| Formula | Space group | Functional | Energy above the convex hull [meV/atom] | Cohesive energy (E_coh) [eV per atom] | Density of states at the Fermi level [per eV per atom] | Bare linear specific-heat coefficient γ_b [mJ/(mol K²)] | Volumetric mass density [g/cm3] | Heat of formation with spin-orbit effects included [eV per atom] |
|---|---|---|---|---|---|---|---|---|
| RuTa6W3 | P21/m | r2SCAN | 13 | 7.98 | 0.52 | 12.3 | 17.21 | -0.186 |